Calculated properties

strontium manganese antimonide (SrMn2Sb2) in P-3m1, #164 was studied in r2SCAN meta-GGA (remark: not the ground state; doubtful: it relaxed to a cell whose proportions differ from the given one's by over 8%), where its unit cell volume equals 145.6 Å³, its number of formula units Z equals 1 and its volume per atom equals 29.12 Å³.
Within SCAN, SiGe in I-4m2, #119 is found to have a unit cell volume of 66.93 Å³ and a number of formula units Z of 2.
Within DFT-LDA, Nb2VW in Fm-3m is found to have a unit cell volume (Z = 4) of 251.8 Å³.
rutile osmium dioxide was studied in DFT (PBEsol), where its unit cell volume (Z = 2) equals 63.12 Å³.
hydrophilite (calcium chloride) was studied in DFT (PBEsol), where its unit cell volume equals 163.9 Å³ and its number of atoms in the cell equals 6.
TaCu3Te2Se2 in Cmm2, #35 was studied in r²SCAN+rVV10, where its unit cell volume equals 383.0 Å³, its number of atoms in the cell equals 16 and its volume per atom equals 23.94 Å³.
SrCa3Rh4Sn4 in I4mm was studied in SevenNet-l3i5 (machine-learned potential), where its unit cell volume equals 606.8 Å³ and its number of formula units Z equals 2.
the Ir-Zn-Al-Ga compound Ir6Zn3Al2Ga in Immm, #71 was studied in SevenNet-l3i5 (machine-learned potential), where its unit cell volume equals 334.1 Å³, its number of formula units Z equals 2 and its volume per atom equals 13.92 Å³.
MnFePtAl3 in I4/mmm was studied in PET-OMat-S (machine-learned potential), where its unit cell volume (Z = 4) equals 310.3 Å³.
NaSrFe2F7 in Imma was studied in PBE+U, where its unit cell volume (44 atoms) equals 629.2 Å³.
Within r²SCAN+rVV10, GeTe in Pnma is found to have a unit cell volume of 227.4 Å³ and a number of atoms in the cell of 8.
silver nickel oxide (AgNi4O5) in C2/m, #12 was studied in r2SCAN meta-GGA, where its unit cell volume equals 193.2 Å³, its number of atoms in the cell equals 20 and its volume per atom equals 9.660 Å³.
BiNbC2 in R3m was studied in PBE+D3(BJ), where its unit cell volume (hexagonal axes, 12 atoms) equals 218.9 Å³.
Within r2SCAN meta-GGA, barium yttrium iron oxide (BaYFe2O5) in P4/mmm, #123 (remark: not the ground state) is found to have a unit cell volume (Z = 1) of 114.7 Å³.
Within PET-MAD-S 1.6 (machine-learned potential), gallium aluminum arsenide (Ga4Al3As7) in R3, #146 is found to have a unit cell volume (hexagonal axes) of 960.1 Å³ and a number of atoms in the cell of 42.
gallium aluminum hydride (GaAl2H9) in P-3m1, #164 was studied in DFT (PBE), where its unit cell volume (12 atoms) equals 123.1 Å³.